{"compound": "Ti3B4Bi2", "space_group": "No. 71", "method": "r2SCAN+rVV10", "shear modulus [GPa]": 47, "Young's modulus (Y) [GPa]": 118}
{"compound": "CaYb(CN2)Cl2", "space_group": "No. 8", "method": "r2SCAN meta-GGA", "E above hull [meV/atom]": 0.0, "atomisation energy per atom [eV atom⁻¹]": 5.15, "calculated density [g cm⁻³]": 4.24, "heat of formation with spin-orbit effects included [eV atom⁻¹]": -1.725}
{"compound": "BaSc2Te4", "space_group": "No. 62", "system": "H interstitial defect (H(i))", "method": "r2SCAN+rVV10 with HSE06 band edges", "(1+/1-) charge transition level above the VBM [eV]": 0.60, "(1+/1-) charge transition level below the CBM [eV]": 0.44}
{"compound": "PbZrO3", "space_group": "No. 161", "method": "r2SCAN meta-GGA", "shear modulus [GPa]": 55, "Young's modulus (Y) [GPa]": 136}